Computed values

Calculations on BeSc2GeS6 [P21/c] with r²SCAN yield a magnetic moment of 0.00 μB/atom.
With r²SCAN, we obtain for LaGdCu₂O₂Te₂ [#99] a magnetic moment of 0.00 μB/atom.
With r²SCAN, we obtain for MnCu₄Al [#65] a magnetic moment of 0.63 μB/atom.
With HSE, we obtain for UWB4 [Cmmm] (+3% biaxial strain in the (001) plane, other dimensions held) (remark: doubtful) a magnetic moment of 0.29 μB/atom.
Calculations on FeIr₃ [#221] (+2.25% (111) biaxial strain, out-of-plane dimension fixed) with GGA-PBEsol yield a magnetic moment of 0.00 μB/atom.
With DD-RSH-CAM, we obtain for manganese fluorotitanate (MnTiF₆) [#225] a magnetic moment of 0.62 μB/atom.
With r²SCAN, we obtain for Cu₂Zn₂O₃ [#36] a magnetic moment of 0.00 μB/atom.
Calculations on BaCo₆Ni₃As₅ [#194] with GGA-PBE yield a magnetic moment of 0.09 μB/atom.